Simulation summary

With PBE activation and segregation energies in a Korhonen-type stress, solute and void model, we obtain for Cu with 0.24% In, 40 nm grains and Σ5(310) boundaries a log10(lifetime in hrs) of 2.89.
Calculations on Cu with 0.07% In, 120 nm grains and Σ5(310) boundaries with PBE activation and segregation energies in a Korhonen-type stress, solute and void model yield a log10(lifetime in hrs) of 2.71.
With PBE activation and segregation energies in a Korhonen-type stress, solute and void model, we obtain for polycrystalline Cu containing 0.41% Zr (grain size 30 nm, Σ5(310) boundaries) a log10(lifetime in hrs) of 6.26.